At the PET-OMAD-S (machine-learned potential) level, Pb₄SnSe₃Te₂ (I4mm) shows an atomic volume of 30.1 Å³ per atom. At the r²SCAN+rVV10 level, AgAsSe₃ (Pc) (NM calculation) shows an atomic volume of 27.7 Å³ per atom. According to HISS, LiZn₂AlSe₄ (I4̄2m) has a Debye temperature derived from elastic moduli of 287.6 K. At the r²SCAN+rVV10 level, SrEr₂Se₄ (Pnma) (remark: 4f levels left out) shows a pressure coefficient of the band gap dE_g/dP of -54.8 meV/GPa, a calculated slope of E_g versus the natural logarithm of volume of 3.27 eV, a calculated dE_g^dir/d ln V of 3.27 eV and a hydrostatic bulk modulus of 59.6 GPa. According to r²SCAN, Cs₂Cd(SeO₃)₂ (R3̄m) has an electron effective mass m* of 0.70 m0. At the r²SCAN level, Ta₈Tc (I4/mmm) shows a ρλ product along the least favorable axis of 10.5 ×10⁻¹⁶ Ω m². According to HSE, PdTa₃S₆ (P6₃/mcm) has a max abs(m) in Pd atomic spheres of 0.63 Bohr magnetons. According to r²SCAN, Na₂Li₂ZnTeO₆ (C2) has an energy offset between the first and second valence bands of 0.02 eV. At the r²SCAN level, Hf₂ZrZn₃ (P4/mmm) shows a stiffness matrix element C11 of 159 GPa, a stiffness matrix element C12 of 103 GPa, a stiffness matrix element C13 of 104 GPa, a stiffness matrix element C33 of 158 GPa, a stiffness matrix element C44 of 86.1 GPa and a stiffness matrix element C66 of 85.6 GPa. At the r²SCAN+U+rVV10 level, Mn(SO₄)(OH)·2H₂O (P2₁/c) shows an electron effective mass m* of 1.90 m0. According to r²SCAN+rVV10 with HSE06 band edges, BeO(101̄0) (wurtzite type) covered by Pt(111) has a barrier height Φ_Bn of 6.11 eV. At the HSE06 + SOC level, electrons in SrSc2O4 (Pnma) shows a thermopower S with 1e+18 carriers/cm³ at 300 K of -478 uV/K, a thermopower S with 1e+19 carriers/cm³ at 300 K of -283 uV/K, a thermopower S with 1e+20 carriers/cm³ at 300 K of -113 uV/K and a thermopower S with 1e+21 carriers/cm³ at 300 K of -29 uV/K. According to r²SCAN, an isolated Rh solute atom in Pd₈Te (I4/mmm) (remark: it replaces Te) has an enthalpy of solution at saturation of 0.27 eV, a volume change ΔV of -6.7 Å³ per solute atom and a solute magnetic moment of 1.3 Bohr magnetons. At the strained cells' levels (r²SCAN, without spin-orbit coupling) level, KPb₄LaSe₆ (I4₁/amd) (temperature: 600, bands: hse06, carriers: holes, doping: 19) shows a valence-band deformation potential of 2.2 eV. According to r²SCAN, HfCu₄Be (R3m) has a Hf 5d contribution to N(E_F) in states per eV per Hf atom of 0.14 and a Cu 3d contribution to N(E_F) in states per eV per Cu atom of 0.019. At the PET-MAD-S 1.6+D3(BJ) (machine-learned potential) level, ordered In₀.₅Ga₀.₅S₀.₂₅Se₀.₇₅ (Pm) shows a heat of formation of -0.69 eV per atom. At the r²SCAN level, VCuAl2 (P4/mmm) (on the lattice of VPtAl2) shows a calculated energy band gap of 0.00 eV. According to r²SCAN+rVV10, C₈H₈BrNOTe (C2/c) has a heat of formation of -0.05 eV per atom. At the r²SCAN level, Eu₃NbO₆ (P2₁/c) shows a bulk modulus K of 139 GPa. According to r²SCAN+rVV10 with HSE06 band edges, a missing Cd atom in ordered Mg₀.₅Cd₀.₅Te (I4̄2d) (in the growth environment that most promotes this defect) has a formation energy in the -2 charge state with the Fermi level at the valence band maximum of 3.87 eV. According to r²SCAN, YNiP (P6₃/mmc) has a N(E) within ~0.4 eV of E_F of 0.442 states/eV per atom. According to LAK, Mo₃P₂ (P4/mbm) has a heat of formation of -0.21 eV per atom. According to HSE, a substitutional Bi dopant neighboring O at an interstitial site in Ge (remark: the host may rearrange around Bi_Ge–O_i(-1)) has an E_b (Bi_Ge⁺ + Oᵢ⁰ + 2 e⁻ -> (Bi_Ge-Oᵢ)⁻, positive = bound) of 0.00 eV. According to r²SCAN, Bi₃InTa₄O₁₆ (P1) has an electron DOS mass m_de of 2.8 m0, an effective density of states at the conduction band edge at 300 K of 1.2e+20 cm^-3, a ΔE to next CB of 0.13 eV, a m_h of 2.8 m0, a valence band DOS mass of 4.4 m0 and a N_V (300 K) of 2.3e+20 cm^-3. At the r²SCAN level, ordered Cd₀.₇₅Zn₀.₂₅O (P4̄3m) shows a heat of formation of -1.27 eV per atom. According to r²SCAN, Hg₂GeTe₄(114) (I4̄) has a surface energy of 0.29 J/m2. According to r²SCAN+rVV10, Cu₂Se₃O₆ (P1̄) has a stiffness matrix element C44 of 10.6 GPa, a stiffness matrix element C55 of 16.0 GPa, a stiffness matrix element C66 of 17.7 GPa, a stiffness matrix element C14 of -0.5 GPa, a stiffness matrix element C15 of -1.7 GPa and a stiffness matrix element C16 of -1.9 GPa. According to r²SCAN, GaAl4N5 (I-4) (at 2.5 GPa) (remark: without LO-TO splitting) has a highest-frequency Γ mode without LO–TO splitting of 752 cm⁻¹. According to r²SCAN, Sc₈AgTe₃ (Pm) has a heat of formation of -0.74 eV per atom. According to r²SCAN shifted to the HSE06 gap, Rb₃LiOsO₄ (C2/c) has a refractive index along the b axis at 589 nm of 1.92, a refractive index at 589 nm at 9° to the c axis of 1.94 and a refractive index at 589 nm for light polarized almost perpendicular to the bc plane of 2.02. According to HSE, H at an interstitial site in ordered Mg₀.₅Hg₀.₅Se (P3m1) has a (0/+) thermodynamic transition level above the valence band edge of 1.15 eV and a (0/+) thermodynamic transition level below the conduction band edge of 0.00 eV. At the r²SCAN level, La₂Se₃ (Pnma) shows an atomic volume of 28.4 Å³ per atom.